Crystal; Space group; Functional; Result
WS2 on PtTe2; -; r2SCAN+rVV10; "Eb 15.87 meV/Å²; interlayer spacing 3.587 Å; interface dipole (ID) 0.031 eV"
YPtAl2; Cmcm, orthorhombic; r2SCAN; "G-modulus 61.9 GPa; Young's modulus 155 GPa; Poisson's ratio 0.25; ρ 7.38 g/cm^3; bulk modulus (K) 101 GPa; universal anisotropy factor AU 0.58"
TaNb3Pt; Cmmm, orthorhombic; LDA; near-Fermi-level density of states (DOS, window half-width ≈ 0.4 eV) 1.045 states/eV per atom
Y3Rh4P4; Immm, orthorhombic; r2SCAN; "CIE L* 74; colour parameter a* -1; CIE 1976 b* coordinate 0.00; C*ab 1"